DFT results

Cs2GeI4 [I4/mmm] / r2SCAN+rVV10 shifted to the HSE06 gap / n$_{⊥c}$ (λ = 589 nm): 2.95 / refractive index along the c axis at 589 nm: 2.28
Cd$_{4}$SeF$_{6}$ [R$\bar{3}$m, No. 166] / r2SCAN shifted to the HSE06 gap / n$_{⊥c}$ (λ = 589 nm): 2.08 / refractive index along the c axis at 589 nm: 1.97
Cs$_{2}$SrCaSb$_{2}$ [P$\bar{4}$m2, No. 115] / r2SCAN+rVV10 shifted to the HSE06 gap / n$_{⊥c}$ (λ = 589 nm): 2.87 / refractive index along the c axis at 589 nm: 2.94
K2Nd2US6 [No. 12] / r2SCAN+rVV10 shifted to the HSE06 gap / RI (λ = 589 nm, ⊥ ab plane): 2.01 / real part of the refractive index at 589 nm with the electric field 6° off the a axis: 2.20 / n (λ = 589 nm, E at 6° to b): 2.21
Ba$_{3}$AlSe$_{4}$Cl [Pnma, No. 62] / r2SCAN+rVV10 shifted to the HSE06 gap / index of refraction along a at a wavelength of 589 nm: 2.28 / refractive index n along [010] at λ = 589 nm: 2.31 / refractive index along the c axis at 589 nm: 2.26
Rb2EuBr4 [Pbam] / r2SCAN+rVV10 shifted to the HSE06 gap / index of refraction along a at a wavelength of 589 nm: 1.66 / refractive index n along [010] at λ = 589 nm: 1.66 / refractive index along the c axis at 589 nm: 1.68
Sr$_{2}$In$_{2}$O$_{5}$ [C2/m, No. 12] / r2SCAN shifted to the HSE06 gap / refractive index n along [010] at λ = 589 nm: 1.97 / n(589 nm) at 5° from c: 1.99 / refractive index at 589 nm for light polarized almost perpendicular to the bc plane: 2.00
Li$_{3}$AlMo$_{2}$O$_{6}$(AsO$_{4}$)$_{2}$ [P$\bar{1}$, No. 2] / r2SCAN shifted to the HSE06 gap / real part of the refractive index at 589 nm with the electric field 29° off the a axis: 1.89 / n(589 nm) at 36° from c: 2.06 / n (λ = 589 nm, E at 40° to b): 2.10
TaP2NCl12 [C2/c] / r2SCAN+rVV10 shifted to the HSE06 gap / refractive index at 589 nm normal to the bc plane: 1.89 / refractive index n along [010] at λ = 589 nm: 1.91 / refractive index along the c axis at 589 nm: 1.91
LiHI [C2/m] / r2SCAN+rVV10 shifted to the HSE06 gap / n(589 nm) at 24° from c: 1.72 / refractive index n along [010] at λ = 589 nm: 1.74 / real part of the refractive index at 589 nm with the electric field 25° off the a axis: 1.76
Ca4BiAsBr2 [P2/m] / r2SCAN+rVV10 shifted to the HSE06 gap / refractive index n along [010] at λ = 589 nm: 2.75 / refractive index at 589 nm normal to the bc plane: 2.84 / refractive index along the c axis at 589 nm: 3.12
RbMn5S8 [P1] / r2SCAN shifted to the HSE06 gap / real part of the refractive index at 589 nm with the electric field 28° off the a axis: 2.74 / n (λ = 589 nm, E at 43° to b): 3.46 / n(589 nm) at 35° from c: 3.39
orthorhombic PbCl$_{2}$ / r2SCAN+rVV10 shifted to the HSE06 gap / index of refraction along a at a wavelength of 589 nm: 2.24 / refractive index n along [010] at λ = 589 nm: 2.27 / refractive index along the c axis at 589 nm: 2.25; vs experimental value: refractive index 2.217 (cotunnite, at 589 nm), refractive index 2.199 (cotunnite, at 589 nm)
cuspidine-type Nd$_{4}$Ga$_{2}$O$_{9}$ / r2SCAN shifted to the HSE06 gap / n(589 nm) at 27° from c: 1.90 / real part of the refractive index at 589 nm with the electric field 46° off the a axis: 1.91 / refractive index n along [010] at λ = 589 nm: 1.91
Ba$_{2}$MnGaS$_{5}$ [Cmc2$_{1}$, No. 36] / r2SCAN+rVV10 shifted to the HSE06 gap / index of refraction along a at a wavelength of 589 nm: 2.60 / refractive index n along [010] at λ = 589 nm: 2.70 / refractive index along the c axis at 589 nm: 2.61
Zr2AtCl5 [Amm2] / r2SCAN shifted to the HSE06 gap+SOC / index of refraction along a at a wavelength of 589 nm: 1.01 / refractive index n along [010] at λ = 589 nm: 1.98 / refractive index along the c axis at 589 nm: 2.21